We ran r2SCAN+rVV10 on C$_{14}$H$_{21}$BrO$_3$ (P2$_1$) and found that its average Bader volume of C is 7.3 Å³, its average Bader volume of H is 6.1 Å³, its average Bader volume of O is 13.5 Å³ and its average Bader volume of Br is 33.6 Å³.